Computed values

r2SCAN predicts that monoclinic MoO8TiW2 (Cm, No. 8) has a unit cell volume (24 atoms) of 265.4 Å³ and a volume per atom of 11.06 Å³.
PBEsol predicts that Sn (tin) (Cmcm) has a unit cell volume (4 atoms) of 107.6 Å³ and a volume per atom of 26.89 Å³.
r²SCAN+rVV10 predicts that Fr3BeCl5 (I4/mcm) has a unit cell volume (Z = 4) of 1200 Å³.
r2SCAN gives NaTaMoO$_6$ (R3) a unit cell volume (hexagonal axes, Z = 3) of 343.4 Å³.
r2SCAN predicts that Y$_2$TiAl$_3$ (R$\bar{3}$m) has a unit cell volume (hexagonal axes, Z = 3) of 377.6 Å³.
WC gives MgGeP2 (I-42d) a unit cell volume of 352.4 Å³ and a number of formula units Z of 4.
PBEsol gives AgPdO$_3$ (R$\bar{3}$) a unit cell volume (hexagonal axes) of 357.6 Å³ and a number of formula units Z of 6.
PBEsol predicts that CoPt$_4$Pd$_3$Si$_8$ (Pm) has a unit cell volume (16 atoms) of 228.9 Å³.
revPBE0 gives LiCuInAlTe$_4$ (I$\bar{4}$) a unit cell volume (Z = 2) of 492.0 Å³.
optPBE-vdW gives Ba$_3$Hf$_3$Sb$_2$P$_4$ (P$\bar{1}$) a unit cell volume (Z = 1) of 328.0 Å³.
r2SCAN predicts that tau-Co$_{20}$Al$_3$B$_6$ has a unit cell volume (116 atoms) of 1124 Å³ and a volume per atom of 9.690 Å³.
WC predicts that K$_2$CdGeS$_4$ (C2) has a unit cell volume (Z = 2) of 423.0 Å³.
PBEsol predicts that chalcopyrite MgSiAs2 (I-42d) has a unit cell volume (Z = 4) of 374.2 Å³.
r2SCAN gives Cd$_3$PI$_3$ (Cmc2$_1$) a unit cell volume of 1031 Å³ and a number of atoms in the cell of 28.
WC predicts that zinc-blende cadmium selenide (F$\bar{4}$3m) has a unit cell volume of 222.9 Å³ and a number of atoms in the cell of 8.
r2SCAN gives ZnBe$_2$MoN$_4$ (P2$_1$) a unit cell volume of 157.1 Å³, a number of formula units Z of 2 and a volume per atom of 9.820 Å³.
HSE06 predicts that MgZn$_4$Se$_4$Te (Cm) has a unit cell volume of 498.3 Å³ and a number of atoms in the cell of 20.
PBEsol gives anti-NiAs-type niobium mononitride a unit cell volume (4 atoms) of 41.69 Å³ and a volume per atom of 10.42 Å³.
PBEsol predicts that LaHf2CoIr (Cmcm) has a unit cell volume of 410.2 Å³ and a number of formula units Z of 4.
r2SCAN gives MgRhPt$_2$ (Cmmm) a unit cell volume (Z = 2) of 118.5 Å³.
rVV10 gives MgZn$_2$Cl$_6$ (C2/m) a unit cell volume of 393.8 Å³, a number of formula units Z of 2 and a volume per atom of 21.88 Å³.
PBEsol gives MgBe$_2$N$_2$ (P$\bar{3}$m1) a unit cell volume (5 atoms) of 37.91 Å³ and a volume per atom of 7.582 Å³.
HSEsol gives Pb26CrSe27 (I4/mmm) a unit cell volume (108 atoms) of 2973 Å³.
MACE-MPA-0+D3(BJ) (machine-learned potential) predicts that TiPtS$_2$Se$_2$ (P2/m) has a unit cell volume of 117.2 Å³ and a number of atoms in the cell of 6.